First-principles data

1. antiperovskite Mn3NPt (Pm-3m, no. 221): rVV10 (remark: not the ground state) cell volume (5 atoms) 62.36 Å³
2. AgBiFe2PbS6 (Imm2, no. 44): r2SCAN cell volume 499.6 Å³, number of atoms in the cell 22
3. Pb2SeTe (Fd-3m, no. 227): PET-OMAD-S (machine-learned potential) cell volume 1975 Å³, number of formula units Z 16
4. GeIn2Li2Se6 (Cc, no. 9): LAK cell volume 1219 Å³, number of atoms in the cell 44
5. AgCu2I4 (P-42m): r2SCAN cell volume (Z = 1) 227.3 Å³, volume per atom 32.48 Å³
6. CaFe8O16Zn3 (C2, no. 5): r2SCAN+U cell volume 1234 Å³, number of atoms in the cell 112
7. Mg6O7Zn (I4/mmm, no. 139): r2SCAN cell volume 260.9 Å³, number of atoms in the cell 28, volume per atom 9.316 Å³
8. AuTaF6 (P42/mcm): r2SCAN0+SOC cell volume (Z = 2) 242.0 Å³, volume per atom 15.13 Å³